According to r²SCAN, barium hexafluorohafnate (BaHfF$_6$) (space group R$\bar{3}$) has a density of 6.02 g/cm^3, a decomposition energy (negative if stable) of 20 meV atom⁻¹ and a cohesion energy of 5.87 eV/atom.
According to r²SCAN, Cs$_2$PbTa$_2$O$_7$ (space group Imm2) has a density of 7.95 g/cm^3, a decomposition energy (negative if stable) of 18 meV atom⁻¹ and a cohesion energy of 5.90 eV/atom.
At the r²SCAN level, Mn$_2$Se$_3$ (space group Immm) shows a density of 5.36 g/cm^3, a decomposition energy (negative if stable) of 58 meV atom⁻¹, a cohesion energy of 3.53 eV/atom and a density of states at the Fermi level of 0.40 per eV per atom.
At the r²SCAN level, CaZn2 (space group P63/mmc) shows a density of 4.86 g/cm^3, a decomposition energy (negative if stable) of 21 meV atom⁻¹, a cohesion energy of 1.97 eV/atom and a density of states at the Fermi level of 0.43 per eV per atom.
According to r²SCAN, TiVRe$_2$ (space group Fm$\bar{3}$m) has a density of 13.66 g/cm^3, a decomposition energy (negative if stable) of 11 meV atom⁻¹, a cohesion energy of 6.56 eV/atom and a density of states at the Fermi level of 0.50 per eV per atom.
At the r²SCAN level, alpha-sodium metavanadate shows a density of 2.93 g/cm^3, a decomposition energy (negative if stable) of -63 meV atom⁻¹ and a cohesion energy of 5.36 eV/atom. As measured, it has a density of 2.91 g/cm³ (α, monoclinic, single crystal, calculated from measured cell, X-ray density).
At the r²SCAN level, Ba$_3$UO$_6$ (space group R$\bar{3}$) shows a density of 6.13 g/cm^3, a decomposition energy (negative if stable) of 15 meV atom⁻¹ and a cohesion energy of 6.14 eV/atom.
At the r²SCAN level, ReIrGa4 (space group F222) shows a density of 12.67 g/cm^3, a decomposition energy (negative if stable) of 33 meV atom⁻¹ and a cohesion energy of 4.62 eV/atom.